Simulation summary

r2SCAN predicts that Sr7H12Cl2 in P-6 has a largest Pockels coefficient of 0.22 pm/V, a largest n3r of 1.55 pm/V and a largest n3r over the permittivity along the field of 0.17 pm/V.

r2SCAN gives Na2ZnSi2O6 in Fdd2 a largest Pockels coefficient of 1.01 pm/V, a largest n3r of 3.98 pm/V and a largest n3r over the permittivity along the field of 0.57 pm/V.

r2SCAN predicts that CaMo2O7 in P21 has a largest Pockels coefficient of 1.61 pm/V, a largest n3r of 7.02 pm/V and a largest n3r over the permittivity along the field of 1.06 pm/V.

r²SCAN and r²SCAN+rVV10 predicts that MoS2 in P-6m2 has a largest Pockels coefficient of 0.03 pm/V, a largest n3r of 1.58 pm/V and a largest n3r over the permittivity along the field of 0.12 pm/V.